Calculated properties

We ran r2SCAN+rVV10 on Pb2Ac2O7 (lead actinium oxide) (Imma, No. 74) and found that its net magnetic moment per formula unit is 0.00 μB.
We ran r²SCAN on Hf4Mo5Mn3 (P-6m2) and found that its net magnetic moment per formula unit is 0.00 μB.
We ran r2SCAN+rVV10 on NbO2 (P21/c) and found that its net magnetic moment per formula unit is 0.00 μB.
When TaFeP (tantalum iron phosphide) (Pnma, No. 62) is calculated with r2SCAN+rVV10, the net magnetic moment per formula unit is 0.00 μB.
When Co2Ni3Al2 intermetallic (C2/m, No. 12) is calculated with PBEsol+SOC (remark: another spin order may be lower), the net magnetic moment per formula unit is 2.97 μB.
We ran r2SCAN+rVV10 on Na2CrCl4 (sodium chromium chloride) (P21/c, No. 14) and found that its net magnetic moment per formula unit is 0.00 μB.
When SrCaScGaO5 (Cm, No. 8) is calculated with HSEsol, the net magnetic moment per formula unit is 0.00 μB.
We ran r2SCAN+rVV10 on arsenopyrite-type RuAsS and found that its net magnetic moment per formula unit is 0.00 μB.
We ran r²SCAN on Cs2CaSnS4 (cesium calcium tin sulfide) (I-42m, No. 121) and found that its net magnetic moment per formula unit is 0.00 μB.
We ran r2SCAN+D4 on La3GeTe2 (Immm) and found that its net magnetic moment per formula unit is 0.00 μB.
We ran r2SCAN+rVV10 on Sc10Ga3Sb3 (P-62m) (remark: the magnetic order is undecided) and found that its net magnetic moment per formula unit is 0.68 μB.
We ran r2SCAN+U+rVV10 on NaMnSn2Cl8 (sodium manganese tin chloride) (P2/m, No. 10) and found that its net magnetic moment per formula unit is 0.00 μB.
We ran r²SCAN on Ba3IrO7 (barium iridium oxide) (P4/mbm, No. 127) (remark: doubtful) and found that its net magnetic moment per formula unit is 1.00 μB.
We ran GGA-PBEsol on CrTi2Te4 (C2/m) and found that its net magnetic moment per formula unit is 2.90 μB.
We ran r²SCAN on Sr2Si(CN2)4 (I-4, No. 82) and found that its net magnetic moment per formula unit is 0.00 μB.
When SrCd2As2 (strontium cadmium arsenide) (P-3m1, No. 164) is calculated with r2SCAN+rVV10, the net magnetic moment per formula unit is 0.00 μB.
We ran r2SCAN+SOC on YCr2SiP (I4mm, No. 107) (remark: not the ground state) and found that its net magnetic moment per formula unit is 4.80 μB.
We ran r2SCAN+rVV10 on TlScSe2 (thallium scandium selenide) (P-3m1, No. 164) and found that its net magnetic moment per formula unit is 0.00 μB.
We ran GGA-PBEsol on Fe4Ni2GaSn intermetallic (P-4m2, No. 115) (remark: another spin order may be lower) and found that its net magnetic moment per formula unit is 9.77 μB.
When Zr2Rh intermetallic (Fd-3m, No. 227) is calculated with r²SCAN, the net magnetic moment per formula unit is 0.00 μB.
We ran r2SCAN+rVV10 on ZrNO4 (P21/m, No. 11) and found that its net magnetic moment per formula unit is 0.00 μB.
We ran r²SCAN on rhombohedral AgSbTe2 and found that its net magnetic moment per formula unit is 0.00 μB.
We ran GGA-PBEsol on Ti3Ta7 intermetallic (P2/m, No. 10) and found that its net magnetic moment per formula unit is 0.00 μB.
We ran r²SCAN on BaLaNi2C4 (barium lanthanum nickel carbide) (Amm2, No. 38) and found that its net magnetic moment per formula unit is 0.00 μB.